Simulation summary

α-beryllium sulfate was studied in PET-OMAD-S (machine-learned potential), where its Hill shear modulus equals 36.07 GPa, its VRH Young's modulus equals 78.64 GPa, its c11 equals 83.24 GPa, its c12 equals -22.67 GPa, its c13 equals 24.39 GPa and its c33 equals 88.74 GPa.